Computed values

Ni2Zn2Ge [P-3m1] by r2SCAN → formation energy -0.2 eV per atom
ScIrAl5 [P4/mmm] by r2SCAN (remark: metallic, and in good metals electrons carry most of the heat) → Pugh's ratio B/G 1.54, vl 6.41 km s⁻¹, transverse sound velocity 3.78 km s⁻¹, Debye-averaged speed of sound 4.19 km s⁻¹, θD 485 K, minimum phonon thermal conductivity 1.2 W/mK
Ba4RhAg [C2/c] by r2SCAN+rVV10 → Fermi-level DOS projected onto Ba 5d orbitals (per eV per Ba atom) 0.41, Fermi-level DOS projected onto Rh 4d orbitals (per eV per Rh atom) 0.11, Fermi-level DOS projected onto Ag 4d orbitals (per eV per Ag atom) 0.012
Ti4B3C [Pm-3m], on the lattice of Hf4B3C by PBEsol → electronic DOS in a window of about ±0.2 eV centered on the Fermi energy 0.623 states/eV per atom
BaCd2O3 [Imm2] by ensemble Monte Carlo (on r2SCAN's valleys corrected by HSE06) → maximum of the electron velocity–field curve 1.94 10⁷ cm/s, field required for 90% of maximum electron velocity 220 kV/cm, electron drift mobility in the field direction from Monte Carlo simulation 140 cm²/(V s), average energy per electron in an electric field of 300 kV/cm 0.591 eV, mean electron velocity over the first 50 nm of travel (E = 300 kV/cm) 2.07 10⁷ cm/s, drift velocity of electrons in an electric field of 300 kV/cm 1.94 10⁷ cm/s
Au(001) on TaB(101) (CrB structure) by r2SCAN+rVV10 → separation work 3.09 J m-2, work of adhesion (capped at twice the metal surface energy) 2.79 J m-2, equilibrium contact angle 0 °, interfacial distance 1.74 Å
Ti4Ga3 [P63/m] by r2SCAN → ωp 1.83 eV, rms electron group velocity at EF 1.83 ×10⁵ m/s, resistivity–mean free path product (ρλ) 30.2 ×10⁻¹⁶ Ω m², lowest plasma frequency ωp 1.58 eV, Drude plasma energy (maximum over directions) 2.23 eV, resistivity–mean free path product along the best axis 21.3 ×10⁻¹⁶ Ω m²
MgWO4 [C2/c] by r2SCAN → effective hole mass 14° away from the [10−1] direction 2.1 m₀, hole mass along the b-axis 3.4 m₀, effective hole mass 30° away from the [101] direction 4.0 m₀
La4CoCu2 [C2/m] by r2SCAN → single-crystal elastic constant C44 13.3 GPa, single-crystal elastic constant C55 14.7 GPa, single-crystal elastic constant C66 16.4 GPa, single-crystal elastic constant C15 -3.3 GPa, single-crystal elastic constant C25 2.8 GPa, single-crystal elastic constant C35 -8.9 GPa
Sc6As3PS2 [C2/m] by r2SCAN → ρλ along the worst axis 20.3 ×10⁻¹⁶ Ω m²
La4PtAsS2 [P2/m] by r2SCAN+rVV10 → mean La Bader volume 22.5 Å^3, mean Pt Bader volume 34.1 Å^3, mean As Bader volume 33.7 Å^3, mean S Bader volume 29.1 Å^3
GeS [R3m] by r2SCAN+rVV10 → formation energy -0.2 eV per atom; vs expt.: GeS (Pnma): formation enthalpy = -69 kJ/mol, or -0.358 eV/atom (298 K)